Calculated properties

r2SCAN run on rock-salt SrTe (Fm-3m) finished: density = 4.74 g/cm³, energy above competing phases = -338 meV/atom, cohesive energy = 4.07 eV/atom; vs lab value: density = 4.83 g/cm³ (rock-salt), cohesive energy = 660 kJ/mol (heats of formation)
r2SCAN run on monoclinic W2U2C3 (C2/m) finished: density = 14.5 g/cm³
r2SCAN+rVV10 run on non-crystalline Al2O3-SiO2-B2O3 (molar ratio 70.5:21.4:8) (remark: a learned potential made the glass) finished: density = 3.031 g/cm³, Young's modulus = 140.253 GPa, mean coordination of the cations = 4.427, mean bond length = 1.768 Å, formation energy = -3.117 eV/atom
r2SCAN run on tetragonal AlRh2Mg (P4/mmm) finished: density = 7.745 g/cm³, mean distance to the nearest neighbour = 2.616 Å, lattice constant a = 4.275 Å, lattice constant c = 3.016 Å, mean distance from the Rh site to its 8 nearest neighbours = 2.616 Å
r2SCAN+rVV10 run on monoclinic Zn2GaO6As (P21/m) finished: density = 5.79 g/cm³, cohesive energy = 4.37 eV/atom
r2SCAN+rVV10 run on non-crystalline Te81Ge14Sb5 (remark: a learned potential made the glass) finished: density = 5.55 g/cm³
r2SCAN run on YPt2Au3 (Imm2) finished: density = 15.9 g/cm³
r2SCAN run on monoclinic TiO5S (C2/c) finished: density = 3.17 g/cm³, energy above competing phases = -37 meV/atom, cohesive energy = 5.31 eV/atom; vs lab value: TiO5S (orthorhombic, Pmn21): density = 2.96 g/cm³